Calculated properties

SrZnCl₄ (space group I4₁/a) by r²SCAN+rVV10 => B/G 2.50, longitudinal acoustic velocity 4.34 km s⁻¹, transverse sound velocity 2.22 km s⁻¹, average elastic wave velocity v_m 2.48 km s⁻¹, θ_Debye 253 K, κ_L,min 0.57 W/(m·K)
Y₂GaSnGe (space group Pmmn) by DFT (r2SCAN) (remark: metallic, and in good metals electrons carry most of the heat) => B/G 1.97, longitudinal acoustic velocity 4.43 km s⁻¹, transverse sound velocity 2.44 km s⁻¹, average elastic wave velocity v_m 2.72 km s⁻¹, θ_Debye 284 K, κ_L,min 0.64 W/(m·K)
NiSnF₄ (space group P1̄) by r²SCAN+U => B/G 1.21, longitudinal acoustic velocity 3.91 km s⁻¹, transverse sound velocity 2.45 km s⁻¹, average elastic wave velocity v_m 2.70 km s⁻¹, θ_Debye 339 K, κ_L,min 0.87 W/(m·K)
TaNbNi₂B₂ (space group Amm2) by DFT (r2SCAN) (remark: metallic, and in good metals electrons carry most of the heat) => B/G 1.68, longitudinal acoustic velocity 6.76 km s⁻¹, transverse sound velocity 3.89 km s⁻¹, average elastic wave velocity v_m 4.32 km s⁻¹, θ_Debye 578 K, κ_L,min 1.6 W/(m·K)
Sr3Ag2Fe2O5S2 (space group I4/mmm) by DFT (r2SCAN) => B/G 2.03, longitudinal acoustic velocity 5.34 km s⁻¹, transverse sound velocity 2.91 km s⁻¹, average elastic wave velocity v_m 3.25 km s⁻¹, θ_Debye 388 K, κ_L,min 1.0 W/(m·K)
IrNb₃S₆ (space group P6₃22) by DFT (r2SCAN) (remark: metallic, and in good metals electrons carry most of the heat) => B/G 1.43, longitudinal acoustic velocity 5.92 km s⁻¹, transverse sound velocity 3.56 km s⁻¹, average elastic wave velocity v_m 3.94 km s⁻¹, θ_Debye 453 K, κ_L,min 1.1 W/(m·K)
Y5ZrSb6 (space group C2/m) by r²SCAN+rVV10 (remark: metallic, and in good metals electrons carry most of the heat) => B/G 1.63, longitudinal acoustic velocity 4.59 km s⁻¹, transverse sound velocity 2.67 km s⁻¹, average elastic wave velocity v_m 2.96 km s⁻¹, θ_Debye 289 K, κ_L,min 0.59 W/(m·K)
Co₂FeGe (space group P4/mmm) by DFT (r2SCAN) (remark: metallic, and in good metals electrons carry most of the heat) => B/G 1.97, longitudinal acoustic velocity 6.16 km s⁻¹, transverse sound velocity 3.39 km s⁻¹, average elastic wave velocity v_m 3.78 km s⁻¹, θ_Debye 496 K, κ_L,min 1.4 W/(m·K)